Computed values

PbPoS$_3$ (R3c) by HSE06 with spin-orbit coupling → spin splitting at the conduction edge in HSE06 83 meV, linear coefficient of the conduction edge's spin splitting in HSE06 1.08 eV Å, share of Rashba's pattern in the conduction edge's spins in HSE06 100 %, share of the conduction edge's spins on one axis in HSE06 50 %, overall share of the conduction edge's spins on one axis in HSE06 50 %, valley splitting of the valence edge in HSE06 0.000 meV